First-principles data

DFT-r2SCAN gives Ho4H9 [No. 139] a volume of the conventional unit cell of 269.1 Å³ and a number of formula units Z of 2.

r2SCAN+rVV10 predicts that rock-salt ZrN has a unit cell volume of 95.92 Å³ and a number of formula units Z of 4.

r2SCAN+SOC predicts that WRh2Cu [I4/mmm] has a unit cell volume of 109.1 Å³ and a number of formula units Z of 2.

DFT-r2SCAN predicts that V4MnMo3 [Im-3m] has a unit cell volume (Z = 2) of 219.6 Å³.

vdW-DF3-opt2 predicts that GeSb4Te4 [P-3m1] has a cell volume V (9 atoms) of 277.9 Å³ and a volume per atom of 30.88 Å³.

TPSS gives TaNbC2 [P4/mmm] a cell volume V of 44.88 Å³ and a number of formula units Z of 1.

DFT-PBE gives LiO4I [No. 88] (remark: doubtful) a cell volume of 358.6 Å³ and a number of atoms in the cell of 24.

PBE+D4 predicts that Ga4NPAs2 [No. 82] has a unit cell volume of 301.0 Å³ and a number of atoms in the cell of 16.

DFT-PBEsol predicts that In2CuPt2MnTi2 [No. 115] has a conventional cell volume of 124.0 Å³ and a number of formula units Z of 1.

DFT-r2SCAN predicts that MnCaSb3 [No. 57] has a cell volume of 515.8 Å³ and a number of atoms in the cell of 20.

r2SCAN+rVV10 predicts that HgCs2I4 [No. 11] has a volume of the conventional unit cell of 660.4 Å³ and a number of atoms in the cell of 14.

DFT-HSE06 predicts that Hf2N2Se [No. 71] has a cell volume V of 175.1 Å³ and a number of atoms in the cell of 10.